Calculated properties

NbPtSi (space group P63mc), on the lattice of HfPtSi; PBEsol+DMFT; electronic specific heat coefficient 11.043 mJ/(mol K²)
Fe2Te (space group Cmcm), on the lattice of Ni2Te; PBEsol+DMFT; electronic specific heat coefficient 7.425 mJ/(mol K²)
Zr₂OsCo (space group R3̄m), (110) in-plane biaxial strain of +1.5%; PBEsol+DMFT (remark: not the ground state); electronic specific heat coefficient 19.152 mJ/(mol K²)
Ni₈N (space group Fm3̄m); PBEsol+DMFT; electronic specific heat coefficient 87.813 mJ/(mol K²)